Simulation summary

monoclinic barium gadolinium tantalate (space group C2/m, No. 12) by HSE06 → calculated band gap 5.0 eV
B27 titanium monosilicide, under biaxial strain of +1% in the (001) plane, other dimensions fixed by MGGAC → calculated band gap 0.0 eV [measured: unstrained TiSi (Pnma): band gap = 0 eV (metallic, no gap)]
CuAsSe (space group Pnma) by HSE06 → calculated band gap 0.1 eV
CaFe2O4-type BaLa2O4 by GW (G0W0 from r2SCAN) → calculated band gap 5.0 eV
Y2N (space group R-3m) by HSE06 → calculated band gap 0.0 eV
As2Se3 (space group P-3m1) by HSE03 → calculated band gap 0.8 eV [measured: As2Se3 (amorphous): optical gap = 1.76 eV (298 K, Tauc gap)]
monoclinic InAgCu6Ni4Sn4 (space group C2/m, No. 12) by AM05 → calculated band gap 0.0 eV
C13H5ClO9Ru3 (space group P-1) by r2SCAN+rVV10 → calculated band gap 2.8 eV
monoclinic Os2Ga5Si (space group C2/m, No. 12), nonmagnetic calculation by r2SCAN → calculated band gap 0.0 eV
monoclinic lanthanum diphosphide (space group P21/c, No. 14) by HSE06 → calculated band gap 0.3 eV
orthorhombic Y3Pt4As4 (space group Immm, No. 71) by HSEsol → calculated band gap 0.0 eV
orthorhombic RuNiCu (space group Imm2, No. 44) by LDA → calculated band gap 0.0 eV
monoclinic BaAgBr3 (space group C2/m, No. 12) by HSE06 → calculated band gap 4.1 eV
orthorhombic YScGa3 (space group Cmcm, No. 63) by r2SCAN → calculated band gap 0.0 eV
hexagonal ZrNb4S8 (space group P63/mmc, No. 194) by HSE06 → calculated band gap 0.2 eV
monoclinic Ag2CdGeTeSe3 (space group Cm, No. 8) by HSE06 → calculated band gap 0.7 eV
cubic MnAu2Ga (space group Fm-3m, No. 225) by r2SCAN+SOC → calculated band gap 0.0 eV
tetragonal Zr2MnCoIr2Al2 (space group P-4m2, No. 115) by r2SCAN → calculated band gap 0.0 eV
rhombohedral Sc3GaAl3N7 (space group R3m, No. 160), -1% axial strain in the [1-100] direction by MS0 → calculated band gap 1.6 eV
ZnCdMnNbO6 (space group P1) by HSE06 → calculated band gap 2.7 eV
monoclinic LiZn2V3O8 (space group C2/c, No. 15) by HSE06 → calculated band gap 2.0 eV
orthorhombic Yb(CO3)(OH) (space group P212121, No. 19) by HSE06 → calculated band gap 4.5 eV
hexagonal SrPdSb (space group P-6m2, No. 187) by HSE06 → calculated band gap 0.0 eV
orthorhombic BiInO4 (space group Cmmm, No. 65) by HSE06 → calculated band gap 0.7 eV